r2SCAN+U predicts that MnSnF6 in R-3 has a C_v(50 K) of 39.2 J/(mol K), a C_v(100 K) of 89.6 J/(mol K), a C_v(200 K) of 144.0 J/(mol K), a C_v(298 K) of 168.0 J/(mol K), a C_v(600 K) of 190.4 J/(mol K) and a C_v(1000 K) of 196.0 J/(mol K).
DFT-r2SCAN gives hexagonal gadolinium hydroxide (Gd(OH)3) a C_v(50 K) of 15.4 J/(mol K), a C_v(100 K) of 42.7 J/(mol K), a C_v(200 K) of 86.8 J/(mol K), a C_v(298 K) of 111.3 J/(mol K), a C_v(600 K) of 137.2 J/(mol K) and a C_v(1000 K) of 148.4 J/(mol K).
DFT-r2SCAN predicts that tetragonal As1 Cr1 Fe1 O3 Sr2 in P4/nmm has a C_v(50 K) of 34.4 J/(mol K), a C_v(100 K) of 90.4 J/(mol K), a C_v(200 K) of 147.2 J/(mol K), a C_v(298 K) of 170.4 J/(mol K), a C_v(600 K) of 191.2 J/(mol K) and a C_v(1000 K) of 196.0 J/(mol K).
r2SCAN+rVV10 predicts that 2H-molybdenum sulfide selenide (MoSeS) has a C_v(50 K) of 10.5 J/(mol K), a C_v(100 K) of 31.5 J/(mol K), a C_v(200 K) of 56.7 J/(mol K), a C_v(298 K) of 65.4 J/(mol K), a C_v(600 K) of 72.3 J/(mol K) and a C_v(1000 K) of 73.8 J/(mol K).
DFT-r2SCAN predicts that Sr3ZnPdO6 in R-3c has a C_v(50 K) of 43 J/(mol K), a C_v(100 K) of 113 J/(mol K), a C_v(200 K) of 192 J/(mol K), a C_v(298 K) of 228 J/(mol K), a C_v(600 K) of 261 J/(mol K) and a C_v(1000 K) of 270 J/(mol K).
r2SCAN+rVV10 predicts that rhombohedral In1 P2 S6 in R3 has a C_v(50 K) of 54.9 J/(mol K), a C_v(100 K) of 112.5 J/(mol K), a C_v(200 K) of 169.2 J/(mol K), a C_v(298 K) of 193.5 J/(mol K), a C_v(600 K) of 215.1 J/(mol K) and a C_v(1000 K) of 221.4 J/(mol K).
DFT-r2SCAN gives K2SnO3 in Pnma a C_v(50 K) of 34.8 J/(mol K), a C_v(100 K) of 73.2 J/(mol K), a C_v(200 K) of 109.2 J/(mol K), a C_v(298 K) of 126.0 J/(mol K), a C_v(600 K) of 142.8 J/(mol K) and a C_v(1000 K) of 147.0 J/(mol K).
r2SCAN+rVV10 predicts that AgIn3P2Te2 in P-4m2 has a C_v(50 K) of 81.6 J/(mol K), a C_v(100 K) of 134.4 J/(mol K), a C_v(200 K) of 175.2 J/(mol K), a C_v(298 K) of 188.0 J/(mol K), a C_v(600 K) of 196.8 J/(mol K) and a C_v(1000 K) of 198.4 J/(mol K).